Crystal, Symmetry, Theory, Result
PtRhLaP2, P4/nmm, DFT (r2SCAN), Vzz(La) -0.29 ×10²¹ V/m²; EFG asymmetry parameter η at the La site 0.00; size of the La NMR quadrupolar coupling CQ 1.44 MHz; highest ν_NQR(La) 0.308 MHz; Vzz(Rh) -7.52 ×10²¹ V/m²; EFG asymmetry parameter η at the Rh site 0.00
BaCu2Zn2, C2/c, DFT (r2SCAN), Vzz(Ba) -6.23 ×10²¹ V/m²; EFG asymmetry parameter η at the Ba site 0.50; size of the Ba NMR quadrupolar coupling CQ 35.6 MHz; highest ν_NQR(Ba) 18.5 MHz; Vzz(Cu) 5.16 ×10²¹ V/m²; EFG asymmetry parameter η at the Cu site 0.66
AuRbPSe2S, C2/m, r²SCAN+rVV10, Vzz(Se) 41.4 ×10²¹ V/m²; EFG asymmetry parameter η at the Se site 0.96; Vzz(S) 19.1 ×10²¹ V/m²; EFG asymmetry parameter η at the S site 0.10; size of the S NMR quadrupolar coupling CQ 32.1 MHz; highest ν_NQR(S) 16.1 MHz
TlAu2Fr2, C2/c, DFT (r2SCAN), Vzz(Fr) -19.5 ×10²¹ V/m²; EFG asymmetry parameter η at the Fr site 0.91; Vzz(Tl) 7.38 ×10²¹ V/m²
NiLaCa2Ba, P4/mmm, DFT (r2SCAN), Vzz(Ba) 1.71 ×10²¹ V/m²; EFG asymmetry parameter η at the Ba site 0.00; size of the Ba NMR quadrupolar coupling CQ 9.75 MHz; highest ν_NQR(Ba) 4.87 MHz; Vzz(Ca) -4.69 ×10²¹ V/m²; EFG asymmetry parameter η at the Ca site 0.16
ZnLaPO, P4/nmm, DFT (r2SCAN), Vzz(La) 8.15 ×10²¹ V/m²; EFG asymmetry parameter η at the La site 0.00; size of the La NMR quadrupolar coupling CQ 40.6 MHz; highest ν_NQR(La) 8.69 MHz; Vzz(Zn) -0.40 ×10²¹ V/m²; EFG asymmetry parameter η at the Zn site 0.00
Sr3MgOs2O9, P-3m1, DFT (r2SCAN), Vzz(Mg) -0.036 ×10²¹ V/m²; EFG asymmetry parameter η at the Mg site 0.00; size of the Mg NMR quadrupolar coupling CQ 0.172 MHz; highest ν_NQR(Mg) 0.052 MHz
CrSr3N4, Pmn21, DFT (r2SCAN), Vzz(Cr) 3.04 ×10²¹ V/m²; EFG asymmetry parameter η at the Cr site 0.58; size of the Cr NMR quadrupolar coupling CQ 11.0 MHz; highest ν_NQR(Cr) 5.80 MHz
Cu3CrS4, P-43m, DFT (r2SCAN), Vzz(Cu) -2.75 ×10²¹ V/m²; EFG asymmetry parameter η at the Cu site 0.00; size of the Cu NMR quadrupolar coupling CQ 14.7 MHz; highest ν_NQR(Cu) 7.33 MHz; Vzz(Cr) 0.00 ×10²¹ V/m²; Vzz(S) -0.32 ×10²¹ V/m²
Sc5Si2Te2, Cmce, DFT (r2SCAN), Vzz(Si) 2.57 ×10²¹ V/m²; EFG asymmetry parameter η at the Si site 0.18; Vzz(Te) 3.56 ×10²¹ V/m²; EFG asymmetry parameter η at the Te site 0.95
InTlS2-III, P63/mmc, DFT (r2SCAN), Vzz(S) -1.18 ×10²¹ V/m²; EFG asymmetry parameter η at the S site 0.00; size of the S NMR quadrupolar coupling CQ 1.98 MHz; highest ν_NQR(S) 0.990 MHz
AlHf4P, I422, DFT (r2SCAN), Vzz(Hf) -15.7 ×10²¹ V/m²; EFG asymmetry parameter η at the Hf site 0.66; size of the Hf NMR quadrupolar coupling CQ 1277 MHz; highest ν_NQR(Hf) 261 MHz; Vzz(Al) 4.77 ×10²¹ V/m²; EFG asymmetry parameter η at the Al site 0.00
RhNa2F6, P42/mnm, DFT (r2SCAN), Vzz(Na) 0.49 ×10²¹ V/m²; EFG asymmetry parameter η at the Na site 0.94; size of the Na NMR quadrupolar coupling CQ 1.22 MHz; highest ν_NQR(Na) 0.696 MHz; Vzz(Rh) -22.7 ×10²¹ V/m²; EFG asymmetry parameter η at the Rh site 0.01
Mo3Fe2NaO12, P-1, r²SCAN+U, Vzz(Na) -1.12 ×10²¹ V/m²; EFG asymmetry parameter η at the Na site 0.78; size of the Na NMR quadrupolar coupling CQ 2.82 MHz; highest ν_NQR(Na) 1.55 MHz
Ga16Pt9La2, Immm, DFT (r2SCAN), Vzz(La) -7.08 ×10²¹ V/m²; EFG asymmetry parameter η at the La site 0.36; size of the La NMR quadrupolar coupling CQ 35.3 MHz; highest ν_NQR(La) 7.46 MHz
MnYF5, C2/c, r²SCAN+U, Vzz(Y) -7.74 ×10²¹ V/m²; EFG asymmetry parameter η at the Y site 0.38; Vzz(Mn) 5.93 ×10²¹ V/m²; EFG asymmetry parameter η at the Mn site 0.32; size of the Mn NMR quadrupolar coupling CQ 47.3 MHz; highest ν_NQR(Mn) 13.9 MHz
Np2CdRb2Se6, C2/m, r²SCAN+rVV10, Vzz(Rb) -4.86 ×10²¹ V/m²; EFG asymmetry parameter η at the Rb site 0.25; size of the Rb NMR quadrupolar coupling CQ 15.7 MHz; highest ν_NQR(Rb) 7.92 MHz; Vzz(Cd) -3.06 ×10²¹ V/m²; EFG asymmetry parameter η at the Cd site 0.45
SnRhSr, P4/nmm, r²SCAN+rVV10, Vzz(Sn) -2.51 ×10²¹ V/m²; EFG asymmetry parameter η at the Sn site 0.00
NiTeF2, R-3m, r²SCAN+U+rVV10, Vzz(F) -5.23 ×10²¹ V/m²; EFG asymmetry parameter η at the F site 0.00
Zr2AgNa3Se6, C2/m, DFT (r2SCAN), Vzz(Ag) 2.37 ×10²¹ V/m²; EFG asymmetry parameter η at the Ag site 0.17; Vzz(Zr) -1.18 ×10²¹ V/m²; EFG asymmetry parameter η at the Zr site 0.24; size of the Zr NMR quadrupolar coupling CQ 5.02 MHz; highest ν_NQR(Zr) 1.49 MHz
SnGa2Ti5, I4/mcm, DFT (r2SCAN), Vzz(Ga) -3.40 ×10²¹ V/m²; EFG asymmetry parameter η at the Ga site 0.92; size of the Ga NMR quadrupolar coupling CQ 14.1 MHz; highest ν_NQR(Ga) 7.97 MHz; Vzz(Sn) 2.82 ×10²¹ V/m²; EFG asymmetry parameter η at the Sn site 0.00
In3CuMg2, Cmcm, DFT (r2SCAN), Vzz(Mg) 0.81 ×10²¹ V/m²; EFG asymmetry parameter η at the Mg site 0.21; size of the Mg NMR quadrupolar coupling CQ 3.90 MHz; highest ν_NQR(Mg) 1.16 MHz; Vzz(Cu) 1.75 ×10²¹ V/m²; EFG asymmetry parameter η at the Cu site 0.43
Ca2ScInO5, Cmc21, DFT (r2SCAN), Vzz(Sc) 2.26 ×10²¹ V/m²; EFG asymmetry parameter η at the Sc site 0.84; size of the Sc NMR quadrupolar coupling CQ 12.0 MHz; highest ν_NQR(Sc) 2.39 MHz; Vzz(In) 7.77 ×10²¹ V/m²; EFG asymmetry parameter η at the In site 0.58
ZnBiF6, R-3, DFT (r2SCAN), Vzz(Bi) -1.93 ×10²¹ V/m²; EFG asymmetry parameter η at the Bi site 0.00; size of the Bi NMR quadrupolar coupling CQ 19.7 MHz; highest ν_NQR(Bi) 3.28 MHz; Vzz(Zn) -0.60 ×10²¹ V/m²; EFG asymmetry parameter η at the Zn site 0.00
C5HN7, P21/c, r²SCAN+rVV10, Vzz(H) 2.71 ×10²¹ V/m²; EFG asymmetry parameter η at the H site 0.17; size of the H NMR quadrupolar coupling CQ 0.187 MHz; highest ν_NQR(H) 0.148 MHz
Pd3RhB2, C2/m, DFT (r2SCAN), Vzz(Rh) -10.4 ×10²¹ V/m²; EFG asymmetry parameter η at the Rh site 0.16
Sc2Ca2Ge2O, I4/mmm, DFT (r2SCAN), Vzz(O) 0.51 ×10²¹ V/m²; EFG asymmetry parameter η at the O site 0.00; size of the O NMR quadrupolar coupling CQ 0.319 MHz; highest ν_NQR(O) 0.096 MHz
PdKF3, Pm-3m, DFT (r2SCAN), Vzz(K) 0.00 ×10²¹ V/m²; Vzz(Pd) 0.00 ×10²¹ V/m²; Vzz(F) 14.4 ×10²¹ V/m²; EFG asymmetry parameter η at the F site 0.00
RuMn2MgC, P4/mmm, DFT (r2SCAN), Vzz(C) -0.59 ×10²¹ V/m²; EFG asymmetry parameter η at the C site 0.00
Ba2Ge3, Imm2, DFT (r2SCAN), Vzz(Ba) -4.56 ×10²¹ V/m²; EFG asymmetry parameter η at the Ba site 0.57; size of the Ba NMR quadrupolar coupling CQ 26.0 MHz; highest ν_NQR(Ba) 13.7 MHz
Sn3Y2La3, P63/mcm, DFT (r2SCAN), Vzz(La) -10.6 ×10²¹ V/m²; EFG asymmetry parameter η at the La site 0.35; size of the La NMR quadrupolar coupling CQ 52.8 MHz; highest ν_NQR(La) 11.2 MHz; Vzz(Y) 0.24 ×10²¹ V/m²; EFG asymmetry parameter η at the Y site 0.00
Pd4Si, Cmmm, DFT (r2SCAN), Vzz(Si) 0.68 ×10²¹ V/m²; EFG asymmetry parameter η at the Si site 0.13